DFT results

1. Sn in place of Ge or Si at the interface of Si0.5Ge0.5 on Si(111), 1.95×10¹⁴ per cm²: DFT (r2SCAN) (remark: the alloy is an ordered stand-in) energy of segregation from the silicon interior to the interface -0.04 eV, segregation energy E_seg from the Si0.5Ge0.5 interior -0.04 eV, ΔE for impurity transfer (bulk Si → bulk Si0.5Ge0.5) 0.01 eV, change in ΔEv and ΔEc (Si0.5Ge0.5 − Si) 0.00 eV